Computed values

We ran r²SCAN+U on Cs<sub>2</sub>WBrF<sub>6</sub> (C2/m) and found that its 2p orbital population per F atom (occupied states) is 5.5 and its barycentre of the filled part of the F 2p band referenced to the valence band edge E<sub>v</sub> is -5.14 eV.
We ran r²SCAN+rVV10 on KBaI<sub>3</sub> (Cmcm) and found that its 3p orbital population per K atom (occupied states) is 6.0, its barycentre of the filled part of the K 3p band referenced to the valence band edge E<sub>v</sub> is -12.68 eV, its 5p orbital population per Ba atom (occupied states) is 6.0, its barycentre of the filled part of the Ba 5p band referenced to the valence band edge E<sub>v</sub> is -12.03 eV, its 5p orbital population per I atom (occupied states) is 5.7 and its barycentre of the filled part of the I 5p band referenced to the valence band edge E<sub>v</sub> is -0.93 eV.
When Ag<sub>6</sub>SnBi (P-6m2) is calculated with r²SCAN, the 4d orbital population per Ag atom (occupied states) is 9.8, the E<sub>F</sub>-referenced center of mass of the occupied Ag 4d partial DOS is -4.99 eV, the 5s orbital population per Sn atom (occupied states) is 1.7, the E<sub>F</sub>-referenced center of mass of the occupied Sn 5s partial DOS is -7.39 eV, the 5p orbital population per Sn atom (occupied states) is 3.2 and the E<sub>F</sub>-referenced center of mass of the occupied Sn 5p partial DOS is -3.12 eV.
We ran r²SCAN+rVV10 on CeHgBr<sub>6</sub> (P-31m) and found that its 5d orbital population per Ce atom (occupied states) is 2.1, its 4f orbital population per Ce atom (occupied states) is 1.0, its barycentre of the filled part of the Ce 4f band referenced to the valence band edge E<sub>v</sub> is -0.76 eV, its 5d orbital population per Hg atom (occupied states) is 10, its barycentre of the filled part of the Hg 5d band referenced to the valence band edge E<sub>v</sub> is -5.61 eV and its 4p orbital population per Br atom (occupied states) is 5.3.
We ran r²SCAN+rVV10 on Pb6Se5 (C2/m) and found that its 6s orbital population per Pb atom (occupied states) is 1.9, its E<sub>F</sub>-referenced center of mass of the occupied Pb 6s partial DOS is -8.35 eV, its 6p orbital population per Pb atom (occupied states) is 1.7, its 4p orbital population per Se atom (occupied states) is 4.5 and its E<sub>F</sub>-referenced center of mass of the occupied Se 4p partial DOS is -3.27 eV.
When K5InMo4O16 (C2/c) is calculated with r²SCAN, the 4d orbital population per Mo atom (occupied states) is 3.4, the barycentre of the filled part of the Mo 4d band referenced to the valence band edge E<sub>v</sub> is -3.34 eV, the 2p orbital population per O atom (occupied states) is 4.8 and the barycentre of the filled part of the O 2p band referenced to the valence band edge E<sub>v</sub> is -1.68 eV.
When Sr<sub>2</sub>RhAg<sub>2</sub> (C2/m) is calculated with r²SCAN, the 4d orbital population per Rh atom (occupied states) is 9.0, the E<sub>F</sub>-referenced center of mass of the occupied Rh 4d partial DOS is -1.35 eV, the 4d orbital population per Ag atom (occupied states) is 9.9 and the E<sub>F</sub>-referenced center of mass of the occupied Ag 4d partial DOS is -4.83 eV.
When K8O3Br2 (C2/m) is calculated with r²SCAN+rVV10, the 3p orbital population per K atom (occupied states) is 6.0, the barycentre of the filled part of the K 3p band referenced to the valence band edge E<sub>v</sub> is -13.49 eV, the 2p orbital population per O atom (occupied states) is 5.4, the barycentre of the filled part of the O 2p band referenced to the valence band edge E<sub>v</sub> is -0.23 eV, the 4p orbital population per Br atom (occupied states) is 5.7 and the barycentre of the filled part of the Br 4p band referenced to the valence band edge E<sub>v</sub> is -3.67 eV.